Calculated properties

When CsCl-type RhIn (space group Pm-3m) is calculated with optB88-vdW, the density of states N(E) averaged over approximately EF ± 0.2 eV is 0.674 states/eV per atom and the average vF is 3.780 10⁵ m/s.
We ran WC on delta′-NbN (under biaxial strain of -1% in the (0001) plane) and found that its density of states N(E) averaged over approximately EF ± 0.2 eV is 0.190 states/eV per atom and its average vF is 4.655 10⁵ m/s.
When ZrNbN2 (space group P-6m2) is calculated with DFT-LDA, the density of states N(E) averaged over approximately EF ± 0.2 eV is 0.368 states/eV per atom and the average vF is 4.386 10⁵ m/s.
We ran PBEsol+SOC on Os (space group P63/mmc) (under biaxial strain of -1.6% in the (0001) plane) and found that its density of states N(E) averaged over approximately EF ± 0.2 eV is 0.594 states/eV per atom and its average vF is 7.843 10⁵ m/s.
When Hf2Ni (space group I4/mcm) is calculated with WC, the density of states N(E) averaged over approximately EF ± 0.2 eV is 0.976 states/eV per atom.
We ran PW91 on Hf2WCN2 (space group P3m1) and found that its density of states N(E) averaged over approximately EF ± 0.2 eV is 0.501 states/eV per atom.
When LiMg (space group P-6m2) is calculated with r2SCAN meta-GGA, the density of states N(E) averaged over approximately EF ± 0.2 eV is 0.447 states/eV per atom.
When WTiC2 (space group Pmm2) is calculated with revPBE, the density of states N(E) averaged over approximately EF ± 0.2 eV is 0.819 states/eV per atom and the average vF is 2.662 10⁵ m/s.
We ran WC on AlB2-type TaB2 and found that its density of states N(E) averaged over approximately EF ± 0.2 eV is 0.337 states/eV per atom and its average vF is 8.763 10⁵ m/s.
When TiWAl6 (space group P4/mmm) is calculated with r2SCAN meta-GGA, the density of states N(E) averaged over approximately EF ± 0.2 eV is 0.256 states/eV per atom, the Voigt–Reuss–Hill shear modulus is 106.0 GPa, the E_Hill is 252.6 GPa, the second-order elastic constant C11 is 238.6 GPa, the second-order elastic constant C12 is 117.1 GPa and the second-order elastic constant C13 is 57.13 GPa.
When an isolated sheet of Hf2TaS2Se4 (biaxially strained in plane by +1.5%) is calculated with r2SCAN meta-GGA, the density of states N(E) averaged over approximately EF ± 0.2 eV is 0.325 states/eV per atom.
We ran DFT-LDA on Pt (space group Fm-3m) and found that its density of states N(E) averaged over approximately EF ± 0.2 eV is 1.749 states/eV per atom and its average vF is 4.436 10⁵ m/s.
When the (10-10) facet of HfTi2N3 (space group P-3m1) (10.6 Å slab) is calculated with SCAN (remark: doubtful: the average over energy may be far from the value at the Fermi level itself, and can even change the other way), the density of states N(E) averaged over approximately EF ± 0.2 eV is 0.407 states/eV per atom.
We ran r2SCAN meta-GGA on Ir2P (space group Fm-3m) and found that its density of states N(E) averaged over approximately EF ± 0.2 eV is 0.262 states/eV per atom, its average vF is 11.20 10⁵ m/s, its Drude ħω_p (rms average over x, y and z) is 7.934 eV and its orientationally averaged ρλ figure of merit is 9.210 10⁻¹⁶ Ω m².
We ran DFT-LDA on bcc Na and found that its density of states N(E) averaged over approximately EF ± 0.2 eV is 0.434 states/eV per atom, its average vF is 10.93 10⁵ m/s, its Voigt–Reuss–Hill shear modulus is 3.10 GPa, its E_Hill is 8.36 GPa, its second-order elastic constant C11 is 10.24 GPa and its second-order elastic constant C12 is 8.69 GPa. In experiments on it, the shear modulus is 2.53 GPa, the Young's modulus is 6.8 GPa (bcc), the C11 is 7.3 GPa (300 K) and the C12 is 6.2 GPa (300 K).
When WC-type HfS is calculated with DFT (PBE), the density of states N(E) averaged over approximately EF ± 0.2 eV is 0.071 states/eV per atom.